DFT results

Within HSE06, NbV2O7 (Pa-3, cubic) is found to have a highest V on-site moment magnitude within atom-centered spheres of 0.37 μ_B.

Within r2SCAN+rVV10, Ba2SnAs2 (P4/mbm, tetragonal) is found to have an unscreened intraband plasma energy of 2.55 eV, a lowest principal unscreened plasma frequency of 2.29 eV, a lowest plasmon excitation energy of 1.31 eV, an optical transparency window width ΔE above the plasmon of 0.00 eV, an opaque-surface solar absorptance α_sol of 56 % and a daylight transmittance of a 10 nm film of 31 %.

TbOs4B4 (P4_2/n, tetragonal) was studied in r2SCAN+rVV10, where its E_f equals -0.42 eV per atom.

Na substituting for Ca in CaO2 (C2/c) (1 in 18) was studied in HSE06, where its calculated largest E_g near the Fermi energy equals 4.735 eV, its calculated energy gap between occupied and unoccupied states equals 0.265 eV, its net spin magnetization integrated over the cell equals 1 μ_B and its highest spin moment of any atom equals 0.157 μ_B.

NbW2Cu2Al4 (C2/m, monoclinic) was studied in SevenNet-l3i5 (machine-learned potential), where its V/N equals 14.9 Å3/atom.

Within HSE06 with spin–orbit coupling, electrons in wadsleyite (Mg2SiO4) (Imma) is found to have a (PF/τ)_max (300 K) of 2.6 ×10¹⁰ W/(m K² s), a (PF/τ)_max (600 K) of 7.3 ×10¹⁰ W/(m K² s) and a (PF/τ)_max (900 K) of 13 ×10¹⁰ W/(m K² s).

Within r2SCAN+U, Ac2FeIrO8 (P-1, triclinic) is found to have an average electron effective mass of 2.80 m0.

Within PET-MAD-S 1.6 (machine-learned potential), RbNaS (P4/nmm, tetragonal) (uniaxial [001] strain of -1%) is found to have a strain energy of 0.208 meV/atom and an axial stress under uniaxial loading (tensile positive) of -0.244 GPa.

P-type transport in CaGe4O9 (C2, monoclinic) was studied in HSE06 with spin–orbit coupling (remark: The holes are so heavy that they may hop rather than move in bands, which the calculation assumes), where its 300 K Seebeck coefficient when doped to 1e+18 carriers per cubic centimeter equals 802 μV/K, its 300 K Seebeck coefficient when doped to 1e+19 carriers per cubic centimeter equals 604 μV/K, its 300 K Seebeck coefficient when doped to 1e+20 carriers per cubic centimeter equals 405 μV/K and its 300 K Seebeck coefficient when doped to 1e+21 carriers per cubic centimeter equals 207 μV/K.

Within Boltzmann transport at a constant relaxation time (r2SCAN's bands fitted to HSE06's, with spin-orbit coupling), PtGeTe (Pca21) (temperature: 300, bands: hse06, doping: 19) is found to have a Seebeck coefficient at 300 K and an electron concentration of 10¹⁹ cm⁻³ in the constant relaxation time approximation of -222 μV/K, a conductivity mass of electrons (n = 10¹⁹ cm⁻³, T = 300 K) of 0.45 m0, a N_v*K* (n-type, 10¹⁹ cm⁻³, 300 K) of 1.3, a maximum n-type power factor at 300 K (τ = 10 fs) of 4.4 μW/(cm K²), a peak thermoelectric power factor (PF) for electrons along the most favorable axis at 300 K with a constant relaxation time of 10 fs of 5.8 μW/(cm K²) and an n-type power factor anisotropy at 300 K (best-axis peak over worst-axis value at the same doping) of 2.7.

Within r2SCAN with spin–orbit coupling, CaCrNiP2 (I-4m2, tetragonal) is found to have a spin magnetization of 0.28 T.

Within SOGGA, Ca-site Sc (Sc_Ca) in CaYPd4In2 (P-6m2, hexagonal) (substituted fraction x = 1/4) (remark: doubtful: it includes the strain energy of another functional's geometry) is found to have a ΔE_sub of -0.35 eV.

Hf4CoGe (P4/mcc, tetragonal) was studied in r2SCAN, where its net spin moment equals 0.01 Bohr magnetons per atom.

Within r2SCAN+rVV10, Pnma NiSi(111) on I-42m Cu2CdSnTe4(001) (remark: this method failed a lab check: work of separation) is found to have a W_sep of 1.37 J m-2.

Within MS2, ZrIrSi (P-62m, hexagonal) is found to have a near-Fermi-level density of states (DOS, window half-width ≈ 0.2 eV) of 0.467 states/eV per atom.

Within r2SCAN+rVV10, Na2HfI6 (R-3, rhombohedral) is found to have a first-neighbor distance r(Hf–I) of 2.86 angstrom and a first-neighbor distance r(Na–I) of 3.15 angstrom.

Within r2SCAN+rVV10, NaTl2GaBr4 (P2/m, monoclinic) is found to have an electron effective mass along [010] of 0.27 m0, an effective electron mass m*_e (∥ [101]) of 0.29 m0 and an effective mass of electrons at an angle of 3° to [10−1] of 0.63 m0.

Within r2SCAN with HSE06 band edges, a vacancy on the Ta sublattice (V_Ta) in double perovskite strontium yttrium tantalate (growth conditions giving the lowest defect formation energy) is found to have a midgap formation energy of 5.16 eV.

Within r2SCAN shifted to the HSE06 gap, Ba2Si2O5(OH)2·H2O (Fdd2, orthorhombic) is found to have a refractive index for 589 nm light polarised parallel to the a-axis of 1.62, a refractive index along the b axis at 589 nm of 1.63 and a real part of the refractive index for E ∥ c at 589 nm of 1.62.

Within PBEsol, Ba2MnReO6 (Fm-3m, cubic) is found to have a Drude plasma energy ħω_p in the majority-spin channel of 2.0 eV, a Fermi-level DOS of majority-spin electrons of 0.19 per eV per atom, an EPC constant λ (majority spin) of 1.99, a transport e-ph coupling strength of majority-spin electrons of 2.40, a spin-resolved plasma frequency (minority channel) of 2.2 eV and a density of states at the Fermi energy in the minority spin channel of 0.27 per eV per atom.

BaLaMgNbO6 (F-43m, cubic) was studied in r2SCAN, where its electron occupation of the 5p subshell per barium atom equals 5.9, its Ba 5p-band center vs. VBM (occupied states) equals -10.02 eV, its electron occupation of the 5d subshell per lanthanum atom equals 1.1, its La 5d-band center vs. VBM (occupied states) equals -2.45 eV, its electron occupation of the 4f subshell per lanthanum atom equals 0.2 and its La 4f-band center vs. VBM (occupied states) equals -1.49 eV.

Pt4S3Se5 (P3m1, trigonal) was studied in r2SCAN+D3(BJ), where its minimum optical phonon frequency ω_min at the Γ point (imaginary modes negative) equals 22.67 cm^-1.

Within r2SCAN with spin–orbit coupling, ZnBe2S3 (Fdd2) is found to have a spin splitting ΔE_VB of 0.00 meV and a spin splitting Δ_CB of 0.00 meV.

Within PBEsol, CdZn3STe3 (Amm2) (remark: doubtful) is found to have a direction-averaged optical dielectric constant of 8.526 and an orientationally averaged refractive index in the long-wavelength limit of 2.920.